First-principles data

- Au5Si (P1, triclinic): r2SCAN meta-GGA stiffness matrix element C11 158 GPa, stiffness matrix element C12 91.6 GPa, stiffness matrix element C13 83.5 GPa, stiffness matrix element C22 117 GPa, stiffness matrix element C23 85.8 GPa, stiffness matrix element C33 182 GPa
- Pd7Cd (Fm-3m), +1.2% uniaxial strain along [110]: HISS volume 15.4 Å3/atom
- Sr4CaB3PN5 (P4/mmm, tetragonal), close dopant pair: r2SCAN meta-GGA DOS within ~0.4 eV of EF 0.272 states/eV per atom
- L21 SmAu2In(110), SmAu2In-terminated, with SmAu2In beneath: r2SCAN meta-GGA vacuum work function 3.75 eV
- Ru2MnAl (Fm-3m, cubic): r2SCAN meta-GGA avg. Bader charge (Ru) -1.35 e, avg. Bader charge (Mn) 0.73 e, avg. Bader charge (Al) 1.98 e
- La4RuSe2S (P2/m, monoclinic): r2SCAN+rVV10 per-atom electron population of the occupied La(5d) states 2.0, barycentre of the filled part of the La 5d band referenced to the Fermi energy -2.92 eV, per-atom electron population of the occupied La(4f) states 0.2, barycentre of the filled part of the La 4f band referenced to the Fermi energy -2.22 eV, per-atom electron population of the occupied Ru(4d) states 7.4, barycentre of the filled part of the Ru 4d band referenced to the Fermi energy -1.97 eV
- Cs2CuCl3 (C2/c, monoclinic): r2SCAN+rVV10 density-of-states mass of conduction electrons 0.42 m0, 300 K effective density of conduction-band states NC 6.9e+18 cm⁻³, E_CB2 − E_CB1 0.92 eV, hole effective mass mh* 16 m0, mdh* 18 m0, effective valence band density of states (300 K) 1.8e+21 cm⁻³
- Ba3SrCo4O12 (Pmm2, orthorhombic): r2SCAN+U effective mass of holes in the b direction 1.6 m0, hole effective mass along the a axis 4.2 m0
- Cs3NaMoWO8 (P3m1, trigonal): LC-ωPBE volume 21.0 Å3/atom
- Ca2La2Pd3 (R-3m, rhombohedral): r2SCAN meta-GGA width of the energy range where the principal components of Re ε differ in sign 0.00 eV, absorptive part ε2 of the interband dielectric function averaged from 800 to 2500 nm 32
- CsRb2CeCl6 (R3, rhombohedral): MACE-MPA-0 (machine-learned potential) min. optical phonon freq. at Γ (imag. as negative) 44.19 cm⁻¹
- SF4 (Fdd2, orthorhombic): BSE on r2SCAN sulfur K-edge XANES linear dichroic signal 1.57 Mb, energy of the first S K-edge peak below the conduction band minimum (BSE) 7.2 eV
- Ba2LaMoO6 (C2/m, monoclinic): r2SCAN+U and HSE06 strongest infrared line wavenumber 491 cm⁻¹, integrated intensity of the strongest infrared absorption band 2466 km/mol, infrared intensity sum 13421 km/mol, highest polar LO phonon frequency 718 cm⁻¹
- Ba2CuNiGe6 (Amm2): DFT (PBEsol) min. optical phonon freq. at Γ (imag. as negative) 80.40 cm⁻¹
- CoRhSi (Cmcm, orthorhombic): r2SCAN meta-GGA largest local moment 1.54 μB, saturation magnetization 0.00 T, magnitude of the spin polarization at the Fermi level 0.00 %, energy of the lowest non-ferromagnetic order relative to the ferromagnetic state -68 meV per magnetic atom
- A15 W3Si(321): r2SCAN meta-GGA surface energy σ 2.91 J m⁻²
- rutile FeF2 (P4_2/mnm, tetragonal): r2SCAN+U B/G 3.15, vl 6.02 km s⁻¹, transverse acoustic velocity 2.84 km s⁻¹, vm 3.20 km s⁻¹, ΘD 413 K, glass limit of κ_lat 1.2 W/(m K); vs experiment: Debye temperature = 298 K
- tellurite (TeO2): r2SCAN+rVV10 stiffness matrix element C11 179 GPa, stiffness matrix element C12 13.0 GPa, stiffness matrix element C13 9.2 GPa, stiffness matrix element C22 76.5 GPa, stiffness matrix element C23 22.0 GPa, stiffness matrix element C33 32.6 GPa
- TlZnF3 (Pm-3m, cubic): HSE06 hybrid DFT computed lowest direct bandgap 5.226 eV
- C2H10Ce2F10N2 (C2/c, monoclinic): r2SCAN+rVV10 stiffness matrix element C44 29.9 GPa, stiffness matrix element C55 17.6 GPa, stiffness matrix element C66 15.2 GPa, stiffness matrix element C15 13.9 GPa, stiffness matrix element C25 12.4 GPa, stiffness matrix element C35 -3.0 GPa
- NaOsO3 (R3): r2SCAN meta-GGA minimum Os–O interatomic distance 1.75 angstrom, minimum Na–O interatomic distance 2.37 angstrom
- Mg2Zn3S2Se3 (R3m, rhombohedral): PET-OMat-S (machine-learned potential) elastic constant C44 19.42 GPa, ν_VRH 0.313, longitudinal sound velocity vl (polycrystalline) 4.700 km s⁻¹, shear sound speed (polycrystalline) 2.452 km s⁻¹, θD from elastic constants 285.3 K
- LaAu8Al2 (P-1): r2SCAN meta-GGA DOS at EF 0.31 per eV per atom
- Rb4NpPu3O12 (Immm): r2SCAN meta-GGA electron effective mass along [001] 3.2 m0, electron m* (∥ a) 5.8 m0